Simulation summary

Calculations on Ta<sub>2</sub>IrAl<sub>3</sub> (space group P6<sub>3</sub>/mmc, hexagonal) with BEEF-vdW yield a unit cell volume (Z = 2) of 186.2 Å³. Calculations on SrSnPb<sub>2</sub> (space group P4/mmm, tetragonal) with PBE yield a unit cell volume (4 atoms) of 124.8 Å³. With r²SCAN+D3(BJ), we obtain for La3Al15Ti5O37 (space group Cc) (remark: doubtful: the cell isn't fully relaxed) a unit cell volume of 2468 Å³, a number of atoms in the cell of 240 and a volume per atom of 10.28 Å³. With PBE0, we obtain for BaSrMgP<sub>2</sub> (space group Cmc2<sub>1</sub>, orthorhombic) a unit cell volume of 569.0 Å³, a number of atoms in the cell of 20 and a volume per atom of 28.45 Å³. With PBEsol, we obtain for LaRhGeO (space group P4/nmm) a unit cell volume (Z = 2) of 143.1 Å³. With r2SCAN, we obtain for MnFe3PdNi3 (space group Imm2) a unit cell volume of 194.4 Å³, a number of atoms in the cell of 16 and a volume per atom of 12.15 Å³. With HSE06+D3, we obtain for TlGaSSe (space group P6<sub>3</sub>mc, hexagonal) a unit cell volume of 209.2 Å³, a number of atoms in the cell of 8 and a volume per atom of 26.16 Å³. Calculations on TiMoGe<sub>2</sub>Si<sub>2</sub> (space group F222, orthorhombic) with optB88-vdW yield a unit cell volume of 365.7 Å³ and a number of atoms in the cell of 24. Calculations on HfZr<sub>3</sub>Ge<sub>2</sub>Si<sub>6</sub> (space group C2, monoclinic) with PBEsol yield a unit cell volume of 394.8 Å³, a number of atoms in the cell of 24 and a volume per atom of 16.45 Å³. With GFN1-xTB (tight binding), we obtain for silicon carbide (space group Pmma, orthorhombic) a unit cell volume (8 atoms) of 92.88 Å³ and a volume per atom of 11.61 Å³. Calculations on lithium nitride (space group P6/mmm, hexagonal) with PET-OMat-S (machine-learned potential) yield a unit cell volume (4 atoms) of 44.22 Å³. Calculations on monazite lanthanum orthophosphate with r²SCAN+rVV10 yield a unit cell volume of 304.8 Å³ and a number of formula units Z of 4. Calculations on Nb<sub>4</sub>Ir<sub>5</sub>Zn (space group P4/mmm, tetragonal) with r2SCAN yield a unit cell volume of 154.2 Å³ and a number of atoms in the cell of 10. With r2SCAN, we obtain for CaIr3Ge2 (space group P6/mmm) a unit cell volume (Z = 1) of 103.4 Å³ and a volume per atom of 17.23 Å³. With optB88-vdW, we obtain for SnGe2SSeTe (space group Cm) a unit cell volume of 659.6 Å³ and a number of atoms in the cell of 24. With r²SCAN+rVV10, we obtain for bismuth-IV a unit cell volume of 507.0 Å³, a number of atoms in the cell of 16 and a volume per atom of 31.69 Å³. With PET-OMat-S (machine-learned potential), we obtain for La<sub>2</sub>CdPb (space group Amm2, orthorhombic) a unit cell volume (Z = 2) of 266.6 Å³ and a volume per atom of 33.32 Å³. With r²SCAN+rVV10, we obtain for SmDyBr<sub>3</sub> (space group C2/m, monoclinic) a unit cell volume of 600.4 Å³ and a number of formula units Z of 4. Calculations on KZrSbO<sub>5</sub> (space group C2/c, monoclinic) with PBEsol yield a unit cell volume (32 atoms) of 503.9 Å³. Calculations on Hf<sub>3</sub>Sn (space group P6<sub>3</sub>/mmc, hexagonal) with optB88-vdW yield a unit cell volume of 172.2 Å³ and a number of formula units Z of 2. With r²SCAN+rVV10, we obtain for BiFeO (space group P2/c) a unit cell volume of 220.7 Å³ and a number of atoms in the cell of 12. With MACE-MPA-0 (machine-learned potential), we obtain for Pb<sub>3</sub>Nb<sub>2</sub>O<sub>8</sub> (space group R-3m, rhombohedral) a unit cell volume (hexagonal axes) of 663.4 Å³ and a number of formula units Z of 3. With PBEsol, we obtain for radium oxide (space group P6<sub>3</sub>/mmc, hexagonal) a unit cell volume of 87.53 Å³, a number of atoms in the cell of 4 and a volume per atom of 21.88 Å³. Calculations on Heusler Co<sub>2</sub>FeIn with SevenNet-l3i5 (machine-learned potential) yield a unit cell volume (Z = 4) of 214.0 Å³ and a volume per atom of 13.37 Å³. With r²SCAN+rVV10, we obtain for barium titanium sulfide (space group P6<sub>3</sub>/mmc, hexagonal) a unit cell volume of 452.8 Å³ and a number of atoms in the cell of 20. With vdW-DF-cx, we obtain for IrRhZn4Si2 (space group P-6m2) a unit cell volume (8 atoms) of 116.8 Å³ and a volume per atom of 14.60 Å³. Calculations on Sc<sub>3</sub>Ru<sub>3</sub>GeSi<sub>2</sub> (space group P-62m, hexagonal) with r2SCAN yield a unit cell volume of 141.5 Å³ and a number of atoms in the cell of 9. With r²SCAN+rVV10, we obtain for AgScSe2 (space group P-3m1) a unit cell volume of 86.00 Å³ and a number of formula units Z of 1. Calculations on Y<sub>2</sub>InGa<sub>9</sub>N<sub>12</sub> (space group P1, triclinic) with PBE yield a unit cell volume of 314.7 Å³ and a number of formula units Z of 1. With r2SCAN, we obtain for K2VTe3O12 (space group R-3m) a unit cell volume (hexagonal axes, 54 atoms) of 757.1 Å³. With PET-OMat-S (machine-learned potential), we obtain for Ta<sub>3</sub>TiW<sub>2</sub>C<sub>3</sub> (space group P3m1, trigonal) a unit cell volume of 120.3 Å³ and a number of atoms in the cell of 9. Calculations on Hf3Mn2GaN (space group Fd-3m) with PBEsol yield a unit cell volume (112 atoms) of 1605 Å³.